V3MoSi2Ge2 [Pmm2] was studied in PET-OMAD-S (machine-learned potential), where its cell volume (8 atoms) equals 110.8 Å³.

Within optPBE-vdW, body-centered cubic potassium is found to have a volume of the conventional unit cell (2 atoms) of 142.1 Å³.

ScYN<sub>2</sub> [P4/nmm, #129] was studied in MACE-MPA-0 (machine-learned potential), where its unit cell volume (8 atoms) equals 106.2 Å³.

Within r2SCAN meta-GGA, Fe<sub>2</sub>Co<sub>7</sub> [P-62m, #189] is found to have a cell volume V of 99.44 Å³ and a number of formula units Z of 1.

Y<sub>6</sub>Rh<sub>5</sub>Au [Cmmm, #65] was studied in r2SCAN meta-GGA, where its unit cell volume (24 atoms) equals 491.0 Å³.

Zn5SeTe4 [I-4] was studied in r2SCAN meta-GGA, where its cell volume equals 546.8 Å³ and its number of formula units Z equals 2.

Within PBE+U, Sr2ScVO6 [P21/c] is found to have a volume of the conventional unit cell of 252.2 Å³ and a number of formula units Z of 2.

Within DFT (PBEsol), K2SrPbGe2O7 [P3] is found to have a volume of the conventional unit cell of 234.7 Å³ and a number of atoms in the cell of 13.

Within PET-OMAD-S (machine-learned potential), PbFCl-type PbFI is found to have a volume of the unit cell (Z = 2) of 158.7 Å³.

Within r2SCAN meta-GGA, Mn<sub>2</sub>Co<sub>3</sub>Ni<sub>3</sub> [Pmm2, #25] (remark: doubtful: it relaxed to a cell whose proportions differ from the given one's by over 8%) is found to have a cell volume V (8 atoms) of 91.43 Å³ and a volume per atom of 11.43 Å³.

La<sub>4</sub>NiIn<sub>3</sub> [Pmm2, #25] was studied in r2SCAN+rVV10, where its unit cell volume (8 atoms) equals 238.7 Å³.

KScNb<sub>2</sub>O<sub>6</sub> [Amm2, #38] was studied in SevenNet-0 (machine-learned potential), where its cell volume V (20 atoms) equals 268.9 Å³ and its volume per atom equals 13.45 Å³.

Within r2SCAN meta-GGA, Cr<sub>6</sub>RuPd [Pm-3, #200] is found to have a unit cell volume (Z = 1) of 98.01 Å³.

Within PBE0, Sc2Ge2O7 [Fd-3m] is found to have a unit cell volume of 881.8 Å³, a number of formula units Z of 8 and a volume per atom of 10.02 Å³.

Within r2SCAN meta-GGA, CsIO3 [R3m] is found to have a volume of the conventional unit cell (hexagonal axes) of 308.9 Å³ and a number of formula units Z of 3.

Within r2SCAN meta-GGA, HoTe [P63/mmc] is found to have a conventional cell volume of 115.5 Å³, a number of formula units Z of 2 and a volume per atom of 28.88 Å³.

Within DFT (PBEsol), In<sub>4</sub>HgSeTe<sub>2</sub> [P2/m, #10] is found to have a unit cell volume of 216.9 Å³ and a number of atoms in the cell of 8.

Pb<sub>5</sub>C<sub>4</sub>Ge [Cm, #8] was studied in HSE06 hybrid DFT, where its unit cell volume equals 410.3 Å³, its number of atoms in the cell equals 20 and its volume per atom equals 20.51 Å³.

Na<sub>2</sub>HgSe<sub>2</sub> [I4/mmm, #139] was studied in HSE06 hybrid DFT, where its unit cell volume (10 atoms) equals 300.3 Å³.

Rb<sub>4</sub>I<sub>3</sub>BrF<sub>4</sub> [Amm2, #38] was studied in r2SCAN meta-GGA, where its volume of the unit cell equals 708.9 Å³, its number of atoms in the cell equals 24 and its volume per atom equals 29.54 Å³.

Zr<sub>10</sub>Al<sub>9</sub>C<sub>16</sub> [P6<sub>3</sub>/mmc, #194] was studied in DFT (PBEsol), where its unit cell volume (Z = 2) equals 843.5 Å³.

TaTc<sub>6</sub>Ga [P-6m2, #187] was studied in r2SCAN meta-GGA, where its unit-cell volume equals 117.5 Å³ and its number of atoms in the cell equals 8.

Sc2InGaN4 [Pmmm] was studied in PET-OMAD-S (machine-learned potential), where its volume of the unit cell (8 atoms) equals 89.18 Å³.

MoNi [Pmma, #51] was studied in r2SCAN meta-GGA, where its cell volume (4 atoms) equals 51.46 Å³ and its volume per atom equals 12.87 Å³.

Within MACE-MPA-0 (machine-learned potential), PbSi<sub>4</sub>C<sub>2</sub>Ge<sub>3</sub> [Imm2, #44] is found to have a unit cell volume (Z = 2) of 363.8 Å³ and a volume per atom of 18.19 Å³.

Within r2SCAN+U, Fe2Ta2O7 [C2/m] is found to have a unit cell volume (Z = 2) of 306.7 Å³ and a volume per atom of 13.94 Å³.

Within r2SCAN meta-GGA, Zr5Co2Ir [I4/mcm] is found to have a unit-cell volume (32 atoms) of 589.1 Å³.

Within rVV10, Hf2TeSeS8 [P-1] is found to have a volume of the unit cell of 279.5 Å³ and a number of formula units Z of 1.

LiBe6I13 [R-3] was studied in r2SCAN+rVV10, where its cell volume (hexagonal axes, 60 atoms) equals 1880 Å³.

PdBe<sub>16</sub>Sn<sub>8</sub>Ge<sub>7</sub>As<sub>32</sub> [P2, #3] was studied in r2SCAN meta-GGA, where its volume of the unit cell equals 1341 Å³ and its number of formula units Z equals 1.

Within PET-OMAD-S (machine-learned potential), ScPdSi [P-6m2, #187] is found to have a unit cell volume (Z = 2) of 97.13 Å³.

Within DFT (PBEsol), Ga<sub>2</sub>B<sub>4</sub>As<sub>3</sub>Sb<sub>3</sub> [P3m1, #156] is found to have a unit cell volume of 223.6 Å³ and a number of atoms in the cell of 12.